Simulation summary

Task: estimate the r²SCAN+rVV10 result for monoclinic BeV2O6 in C2, no. 5.
Answer: atomic volume 13.3 Å^3/atom